DFT results

When Ti3O [P312] is calculated with r2SCAN, the maximum phonon frequency is 494 cm^-1, the average phonon frequency is 292 cm^-1, the Debye temp. (from avg. phonon frequency) is 560 K, the largest phonon band gap is 65 cm^-1, the energy of zero-point lattice vibrations is 54.3 meV per atom and the cv at 298 K is 0.524 J/g·K.

We ran r2SCAN+rVV10 on Ba8IrPt3 [R-3m] and found that its energy of exfoliation is 31.9 meV/Å^2, its exfoliation energy is 190 meV per atom, its N(EF) of the monolayer is 0.99 per eV per atom, its monolayer work function is 2.31 eV and its vertical distance between the top and bottom atoms of a layer is 3.23 angstrom.

When Au(001) on top of α-cristobalite-type SiO2(001) is calculated with r2SCAN+rVV10 with HSE06 band edges, the Schottky barrier to the conduction band is 3.72 eV. Experiment gives Au on SiO2 (amorphous) a Schottky barrier for electrons of 4 eV (film).

We ran r2SCAN+U on DyVO3 [Pnma] and found that its √⟨u²⟩ per Cartesian component for Dy at 0 K is 0.031 angstrom, its √⟨u²⟩ per Cartesian component for V at 0 K is 0.036 angstrom and its √⟨u²⟩ per Cartesian component for O at 0 K is 0.053 angstrom.

When NbPdSi [Pnma] is calculated with MS1, the average DOS within approximately ±0.4 eV of the Fermi level is 0.533 states/eV per atom.

When NaPbLaIr6B7N7Te12 [P3] is calculated with r2SCAN+rVV10, the interlayer slip barrier per unit area is 0.66 meV/Å^2.

When Sr3Sn2O7 [I4/mmm] is calculated with r2SCAN, the αe is 2.26, the polaron binding energy for electrons is 119 meV, the electron-polaron mass m_pol is 0.54 m_e, the valence-band Fröhlich constant is 4.97, the polaron binding energy for holes is 273 meV and the ⟨ħω_LO⟩ is 51 meV.

We ran r2SCAN+U on Bi7Ni4AsO24 [P2/c] (remark: the magnetic order is undecided) and found that its site magnetic moment (max.) is 1.68 μ_B, its Js is 0.00 T and its FM stabilisation energy against the most favourable competing order is -11 meV per magnetic atom.

When BaSr2Ca6 [P42/mnm] is calculated with r2SCAN, the plasma energy ħω_p is 2.38 eV, the vF,rms is 2.82 ×10⁵ m/s, the ρ·λ is 27.2 ×10⁻¹⁶ Ω m², the min. plasma freq. is 2.11 eV, the highest plasma frequency ωp in any direction is 2.85 eV and the ρλ product along the best axis is 20.5 ×10⁻¹⁶ Ω m².

When HgCdS2(010) surface [Pmn21] (a half layer of HgS termination above HgS, from the bulk band edges) is calculated with r2SCAN+rVV10, the valence band maximum below the vacuum level is 5.95 eV.

When SrCaMnTiO6 [P21] is calculated with r2SCAN+U, the zz component of the Ti electric-field-gradient tensor in its principal axis system is 0.199 ×10²¹ V/m², the Ti quadrupolar asymmetry parameter ηQ is 0.46, the Ti quadrupolar coupling magnitude is 1.19 MHz and the highest ν_NQR(Ti) is 0.249 MHz.

When BaIrO3 [Cmcm] is calculated with r2SCAN, the Bader volume averaged over Ba sites is 20.3 Å^3, the Bader volume averaged over Ir sites is 12.8 Å^3 and the Bader volume averaged over O sites is 11.5 Å^3.